DFT results

[optPBE-vdW] AgLaPb (P63mc): cell volume V (6 atoms) = 169.2 Å³